P42/mnm MoO2 (101) on P63/mmc Nb2AlC (0001)
functional: r²SCAN+rVV10
interfacial work of separation: 4.14 J m⁻²
shortest distance across the interface: 2.01 angstrom

P-3m1 HfS2 (0001) on Fdd2 Ba3P4 (010)
functional: r²SCAN+rVV10
interfacial work of separation: 0.59 J m⁻²
shortest distance across the interface: 3.07 angstrom
interface dipole: 2.20 eV

P6/mmm LaZn5(10-10) on I41/amd Mo2N(100)
functional: r²SCAN+rVV10
interfacial work of separation: 2.87 J m⁻²
shortest distance across the interface: 2.07 angstrom
work function of LaZn5 minus that of Mo2N: -0.08 eV

Fm-3m K2PtCl6(111) on P-3m1 MgAl2C2(0001)
functional: r²SCAN+rVV10
interfacial work of separation: 0.68 J m⁻²
shortest distance across the interface: 2.41 angstrom
interface dipole: 1.17 eV

Pt (111) on rock salt-type LiF (110)
functional: r²SCAN+rVV10
remark: this method failed a lab check: a work of adhesion's change between two substrates
interfacial work of separation: 0.59 J m⁻²
work of adhesion (lesser of the work of separation and twice the metal surface energy): 0.59 J m⁻²
contact angle θ: 136 °

P63/mmc Zr (0001) on P6/mmm VB2 (10-11)
functional: r²SCAN+rVV10
interfacial work of separation: 4.65 J m⁻²
shortest distance across the interface: 2.37 angstrom
work function of Zr minus that of VB2: -0.320 eV

Cmce P (010) on Pna21 ZnGeN2 (010)
functional: r²SCAN+rVV10
interfacial work of separation: 0.605 J m⁻²
shortest distance across the interface: 1.72 angstrom
interface dipole: -0.0471 eV

P4/nmm BaHI (001) on Pm-3m BaSnO3 (100)
functional: r²SCAN+rVV10
interfacial work of separation: 0.299 J m⁻²
shortest distance across the interface: 3.07 angstrom
interface dipole: -0.166 eV